First-principles data

## BCTa$_2$ in Cmcm, No. 63
r2SCAN meta-GGA results
conventional cell volume: 181.1 Å³
number of formula units Z: 4

## GeO$_6$Si$_2$ in C2, No. 5
r2SCAN meta-GGA results
unit cell volume: 465.1 Å³
number of formula units Z: 4

## C$_2$Gd$_2$Re in Pnma, No. 62
r²SCAN+rVV10 results
volume of the unit cell: 337.6 Å³
number of atoms in the cell: 20

## MnO$_4$Ti in P4/m, No. 83
r²SCAN+U results
cell volume (Z = 8): 579.4 Å³

## SiTi$_3$Zn$_2$ in P4/mmm, No. 123
LAK results
unit-cell volume: 92.84 Å³
number of formula units Z: 1
volume per atom: 15.47 Å³

## Al$_2$Te$_3$ (aluminum telluride) in R$\bar{3}$c, No. 167
PET-MAD-S 1.6 (machine-learned potential) results
cell volume V (hexagonal axes, Z = 6): 816.8 Å³
volume per atom: 27.23 Å³

## AuCdMg in F$\bar{4}$3m, No. 216
DFT (PBEsol) results
conventional cell volume: 262.9 Å³
number of formula units Z: 4

## Ba$_2$CrO$_6$Se in Fm$\bar{3}$m, No. 225
PBE+U results
cell volume V: 526.4 Å³
number of formula units Z: 4
volume per atom: 13.16 Å³

## BaZnPb in P63/mmc
r2SCAN meta-GGA results
unit-cell volume (6 atoms): 198.1 Å³

## LaRu$_3$Th$_2$ in P2/c, No. 13
r2SCAN meta-GGA results
cell volume (Z = 4): 540.0 Å³
volume per atom: 22.50 Å³

## delta-tungsten mononitride
PET-OMAD-S (machine-learned potential) results
unit cell volume: 20.21 Å³
number of atoms in the cell: 2
volume per atom: 10.11 Å³

## CCu$_2$N$_2$ in I4/mmm, No. 139
DFT (PBEsol) results
unit-cell volume (10 atoms): 118.9 Å³
volume per atom: 11.89 Å³

## Ba5Hf4O13 in I4/mmm
CHGNet 0.3.0 (machine-learned potential) results
conventional cell volume (Z = 2): 687.5 Å³

## Bi$_3$MnNb$_{12}$O$_{36}$ in P1, No. 1
HSEsol results
volume of the unit cell (Z = 1): 651.6 Å³

## Hf$_3$N$_4$Ti in Pmmm, No. 47
r²SCAN+rVV10 results
unit cell volume: 88.59 Å³
number of formula units Z: 1

## C$_2$N$_4$Ta$_3$Ti$_3$ in P3m1, No. 156
MACE-MPA-0 (machine-learned potential) results
unit cell volume: 124.0 Å³
number of atoms in the cell: 12